Simulation summary

HSE06 predicts that the Cd4ZnSeTe4 (010) surface (space group Cm, No. 8) (thickness t = 4.5 Å) has a theoretical lowest direct bandgap of 2.812 eV. MVS predicts that CdAl4As4S (space group R3m) (-1% biaxial strain in the (10-10) plane) has a theoretical lowest direct bandgap of 2.710 eV.